- C10H8FNO2S (P-1, triclinic): r2SCAN+D3(BJ) E_f -0.20 eV/atom
- Ga2Cu9Y (I41/amd, tetragonal): DFT (r2SCAN) E_f -0.17 eV/atom